Computed values

compound	space group	case	method	result
Bi12GaO20	I23	-	DFT-r2SCAN	abs. cross section per particle volume (small sphere in water, 400–700 nm) 0.64 μm²/μm³; abs. cross section per particle volume (small sphere in water, 700–1350 nm) 1.4 μm²/μm³
CoNb2Se6	C2/m	-	r²SCAN+rVV10	cell volume per atom 21.6 Å³ per atom
SrCaTi2O6	Pmc21	at a temperature of 300 K	DFT-r2SCAN	heat-carrier mean free path (median) 2.7 nm; median phonon group velocity (heat-carrying modes) 3.2 km/s; thermal-conductivity-weighted median phonon lifetime 1.4 ps
BeZnSe2	Pmc21	-	DFT-r2SCAN	⟨ε_∞⟩ 5.944; long-wavelength index of refraction (isotropic average) 2.438
YBi3O4Se2	Amm2	-	HSE12s	calculated minimum direct band gap 2.598 eV
Ba3YPtRuO9	C2/m	-	DFT-r2SCAN	11 component of the elastic stiffness tensor in Voigt notation 195 GPa; 12 component of the elastic stiffness tensor in Voigt notation 74.3 GPa; 13 component of the elastic stiffness tensor in Voigt notation 82.1 GPa; 22 component of the elastic stiffness tensor in Voigt notation 198 GPa; 23 component of the elastic stiffness tensor in Voigt notation 81.5 GPa; 33 component of the elastic stiffness tensor in Voigt notation 205 GPa
Ag2MgSnTe4	I-4	-	r²SCAN+rVV10	bulk modulus K 43 GPa
Cu4Au	C2/m	-	DFT-r2SCAN	46 component of the elastic stiffness tensor in Voigt notation 20.2 GPa